hexagonal UPd2Al3 (P6/mmm) was studied in DFT-PBEsol (remark: not the ground state), where its polycrystalline transverse sound velocity equals 2.865 km/s and its ΘD (elastic) equals 368.9 K. Within SevenNet-0 (machine-learned potential), triclinic AlGa3Se2S2Te2 (P1) is found to have a polycrystalline transverse sound velocity of 1.728 km/s and a ΘD (elastic) of 186.3 K.